Computed values

Calculations on Fe2RuZn (Fm-3m) with PBEsol yield a conventional cell volume of 199.1 Å³, a number of formula units Z of 4 and a volume per atom of 12.44 Å³.
With r2SCAN, we obtain for Ti4AuAlC2 (P-6m2) a cell volume (8 atoms) of 110.8 Å³ and a volume per atom of 13.85 Å³.
Calculations on La2CF (Fd-3m) with r2SCAN yield a cell volume (64 atoms) of 1254 Å³ and a volume per atom of 19.59 Å³.
Calculations on 2H-tungsten(IV) selenide with r2SCAN+rVV10 yield a unit cell volume (6 atoms) of 124.0 Å³.
Calculations on SrSb$_{2}$ (strontium antimonide) (P2$_{1}$/m) with vdW-DF-cx yield a unit cell volume of 188.2 Å³ and a number of formula units Z of 2.
With rev-vdW-DF2, we obtain for HgCl (mercury monochloride) (I4/mmm) a unit cell volume of 223.2 Å³ and a number of atoms in the cell of 8.
With r2SCAN, we obtain for Cu2ZrTe3 (C2/m) a unit cell volume of 610.3 Å³ and a number of formula units Z of 4.
Calculations on Sc3Sn (P63/mmc) with PBEsol yield a cell volume V (Z = 2) of 176.0 Å³ and a volume per atom of 22.00 Å³.
Calculations on ordered PdSi$_{2.5}$Ge$_{0.5}$P$_{2}$ (P1) with r2SCAN yield a unit-cell volume (12 atoms) of 209.4 Å³ and a volume per atom of 17.45 Å³.
With LDA, we obtain for cubic HfCaF$_{6}$ a volume of the unit cell (32 atoms) of 586.8 Å³.
With r2SCAN, we obtain for Mo$_{6}$PtIr intermetallic (Pm$\bar{3}$) a cell volume (Z = 1) of 123.3 Å³ and a volume per atom of 15.41 Å³.
With r2SCAN, we obtain for NaGaH$_{4}$ (sodium tetrahydridogallate) (P2$_{1}$/c) a volume of the unit cell (Z = 2) of 121.2 Å³.